1. Ba₂Ca₂SbTe₂Cl in #139: hybrid DFT (HSE06) (remark: doubtful: the cell and its end members may not have kept one structure) mixing energy relative to Ba₄SbTe₂Cl and Ca₄SbTe₂Cl in the I4/mmm structure 47.71 meV per atom